DFT results

When the single-layer h-BN/Cu (110) interface is calculated with r2SCAN+rVV10 with HSE06 band edges, the φBn is 2.359 eV and the φBp is 3.262 eV.
When Mn2Bi3 [R-3c] is calculated with r²SCAN, the net magnetization is 1.42 μ_B/atom.
When SrMg2V2O8 [I41cd] is calculated with r²SCAN, the energy above the convex hull is 0.0 meV per atom, the atomization energy per atom is 5.81 eV atom⁻¹ and the mass per unit volume is 3.85 g cm⁻³.
We ran r²SCAN on SrPdRuO6 [P312] and found that its formation enthalpy is -1.33 eV atom⁻¹.
When ordered Cd0.25Zn0.75Se [P-43m] is calculated with r²SCAN, the static dielectric constant κ is 9.7.
We ran r²SCAN on SrCaPdPt [Amm2] and found that its reflectance (λ = 450 nm) is 48 %, its reflectance (λ = 550 nm) is 46 %, its reflectance (λ = 633 nm) is 47 % and its reflectance (λ = 650 nm) is 48 %.
When the point defect Al(i) in 3R-AgAlO2 is calculated with DD-RSH-CAM (remark: further charges may be stable), the (3+/2+) defect level above the top of the valence band is 0.82 eV, the (3+/2+) defect level below the bottom of the conduction band is 2.68 eV, the (2+/+) defect level above the top of the valence band is 1.27 eV and the (2+/+) defect level below the bottom of the conduction band is 2.23 eV.
When CsGeBr2F [Cm] is calculated with r2SCAN+rVV10, the Cs 5p electron count per atom (filled states) is 6.0, the occupied Cs 5p band center relative to the valence band maximum is -8.14 eV, the Ge 4s electron count per atom (filled states) is 1.8, the occupied Ge 4s band center relative to the valence band maximum is -6.06 eV, the Ge 4p electron count per atom (filled states) is 1.3 and the occupied Ge 4p band center relative to the valence band maximum is -3.92 eV.
We ran HSE06 on Zr on Y's site in YAlO3 [Pnma] and found that its full width at half maximum of the emission band at 300 K for hole capture at charge 0 is 0.70 eV.
When Ca2Pd4Ga3Sn [P-4m2] is calculated with r²SCAN, the ħω_p (intraband, unscreened) is 4.80 eV, the smallest eigenvalue of the unscreened plasma frequency tensor is 3.93 eV, the lowest bulk plasmon energy is 12.35 eV, the LSPR quality factor −ε′/ε″ (λ = 633 nm) is 1.3, the solar-weighted absorptance of an optically thick sample is 28 % and the visible light transmission (VLT) through a 10 nm film is 39 %.
When GdV2O4 [C2] is calculated with r2SCAN+U, the electron effective mass for density of states calculations is 9.4 m_0, the effective density of states for electrons at T = 300 K is 7.2e+20 per cm³, the energy offset of the next same-spin conduction band is 0.01 eV, the effective mass of a hole (m*h) is 10 m_0, the density-of-states mass md* for holes is 13 m_0 and the effective DOS Nv (T = 300 K) is 1.2e+21 per cm³.
When ordered MgTe0.5S0.5 [R3m] (at 600 K) is calculated with r2SCAN+rVV10, the median mean free path of heat-carrying phonons is 22 nm, the median velocity of the phonons responsible for heat conduction is 2.3 km s⁻¹ and the median relaxation time τ of the heat carriers is 11 ps.
When the (211) Ba4Si23 surface [Pm-3n] (terminated by Si over BaSi3) is calculated with r²SCAN, the electron work function is 3.76 eV.
We ran SevenNet-0 (machine-learned potential) on the (110) Co2C surface [Pnnm] (6.1 Å film) and found that its surface energy is 1.72 J/m2.
When Ba3YMo2O9 [Cm] is calculated with r2SCAN+U, the energy above the convex hull is 0.0 meV per atom and the mass per unit volume is 6.40 g cm⁻³.
We ran HSE06 + spin-orbit coupling on negative charge carriers (e⁻) in Zr3SnO8 [I-42m] and found that its thermopower at 600 K for a doping level of 1e+18 cm⁻³ is -661 μV K⁻¹, its thermopower at 600 K for a doping level of 1e+19 cm⁻³ is -465 μV K⁻¹, its thermopower at 600 K for a doping level of 1e+20 cm⁻³ is -283 μV K⁻¹ and its thermopower at 600 K for a doping level of 1e+21 cm⁻³ is -152 μV K⁻¹.
We ran SevenNet-l3i5+D3(BJ) (machine-learned potential) on YSbS4 [P2/m] and found that its highest Gamma-point phonon wavenumber of the calculated cell is 304.0 cm^-1.
We ran r2SCAN+rVV10 on Na6CaI8 [Fm-3m] and found that its root-mean-square displacement of Na along one axis at 0 K is 0.079 Å, its root-mean-square displacement of Ca along one axis at 0 K is 0.058 Å and its root-mean-square displacement of I along one axis at 0 K is 0.049 Å.
When Ca2SiO4 [P21/c] (at 300 K) is calculated with r²SCAN, the frequency below which phonons contribute 50% of κL is 71 cm^-1 and the frequency below which phonons contribute 90% of κL is 202 cm^-1.
When LaCuAsF [P4/nmm] is calculated with r²SCAN, the average volume per atom is 17.4 Å³/atom.
We ran r²SCAN on Hf2FeCo3 [R-3m] and found that its average Bader volume of Hf is 13.8 Å^3, its average Bader volume of Fe is 13.3 Å^3 and its average Bader volume of Co is 14.1 Å^3.
When Ni2Rh4IrPt [P4/mmm] is calculated with r2SCAN + spin-orbit coupling, the spin-only magnetisation is 0.42 T.
When CsLi2BaBr5 [P4/mmm] is calculated with r2SCAN+rVV10, the Cs 5p electron count per atom (filled states) is 6.0, the occupied Cs 5p band center relative to the valence band maximum is -6.47 eV, the Ba 5p electron count per atom (filled states) is 6.0, the occupied Ba 5p band center relative to the valence band maximum is -11.15 eV, the Br 4p electron count per atom (filled states) is 5.8 and the occupied Br 4p band center relative to the valence band maximum is -1.11 eV.
We ran optB88-vdW on MnZnSi [P4/nmm] (remark: not the ground state) and found that its mean density of states in a window of roughly ±0.2 eV centred on EF is 0.510 states/eV per atom, its electron spin polarization in an energy window around EF is -3.60 % and its largest atomic spin magnetic moment is 1.804 μB.
When the Nb(Hf)–H(i) complex in monoclinic HfO2 is calculated with HSE06, the pair binding energy for Fermi level at the host's own trapped hole's level (positive if bound) is -0.15 eV, the pair binding energy for EF = Ev + Eg/2 (positive if bound) is -0.15 eV, the pair binding energy for n-type limit, EF = Ec (positive if bound) is -0.12 eV and the pair binding energy for neutral pair from neutral constituents (positive if bound) is 1.96 eV.
When Ir3RhAl4 [P2/m] is calculated with r²SCAN, the mean density of states in a window of roughly ±0.2 eV centred on EF is 0.481 states/eV per atom.
We ran r²SCAN on AgAuZn6 [P-6m2] and found that its spectral extent of optical hyperbolicity is 0.00 eV and its mean interband ε″ (800–2500 nm) is 15.
We ran PET-OMat-S (machine-learned potential) on Pb4SnSSe4 [I4/m] and found that its shear modulus (VRH average) is 23.15 GPa, its VRH-averaged elastic modulus E is 59.55 GPa, its C11 is 99.61 GPa, its C12 is 26.68 GPa, its C13 is 13.35 GPa and its C33 is 111.4 GPa.
When Sr2Al2SiO7 [P21] is calculated with r²SCAN, the shear modulus G is 57 GPa and the Young's modulus E is 144 GPa.
When Eu [Cmme] is calculated with r²SCAN, the interband ε2 at 0.5 eV is 28, the interband ε2 at 0.75 eV is 31, the interband ε2 at 1 eV is 30, the interband ε2 at 1.25 eV is 22, the interband ε2 at 1.5 eV is 19 and the interband ε2 at 2 eV is 14.
We ran r²SCAN on CaAuGa4 [Cmcm] and found that its formation enthalpy is -0.40 eV atom⁻¹.
When Ca4Al6O12Te [I-43m] is calculated with r²SCAN, the net magnetization is 0.00 μ_B/atom.